{"compound": "orthorhombic NaTe", "space_group": "Pbcn, No. 60", "method": "HSE06", "modulus of elasticity (HSE06) [GPa]": 29, "shear modulus of elasticity [GPa]": 11.4, "HSE06 bulk modulus [GPa]": 22, "Poisson ratio ν of the polycrystalline aggregate": 0.279}